DFT results

Calculations on KInS (#11) with GGA-PBEsol (remark: doubtful) yield a ⟨ε$_{∞}$⟩ of 7.567 and a long-wavelength index of refraction (isotropic average) of 2.751.
Calculations on Ba$_{6}$ZrS$_{8}$ (#225) with r²SCAN yield a ⟨ε$_{∞}$⟩ of 4.410, a long-wavelength index of refraction (isotropic average) of 2.100 and a refractive index difference n$_{e}$ − n$_{o}$ of 0.000.
Calculations on ordered Zn$_{1.5}$Cd$_{0.5}$OSe (#5) with r2SCAN+D3(BJ)-ATM (remark: doubtful) yield a ⟨ε$_{∞}$⟩ of 6.385 and a long-wavelength index of refraction (isotropic average) of 2.527.
With LDA, we obtain for CdCN2 (R-3m) a ⟨ε$_{∞}$⟩ of 4.587, a long-wavelength index of refraction (isotropic average) of 2.142 and a refractive index difference n$_{e}$ − n$_{o}$ of 0.730.